DFT results

According to DFT-r2SCAN, Pt2ZrGa (Cmcm) has a N(EF) with SOC of 0.27 per eV per atom.